Calculated properties

compound & symmetry & theory & remark & result \\
\hline
LiGaSiO4 & C2221 & r2SCAN meta-GGA & - & net moment 0.00 μB per formula unit \\
CoAg & R-3m & optB86b-vdW+SOC & another spin order may be lower & magnetic moment 1.67 μB per formula unit \\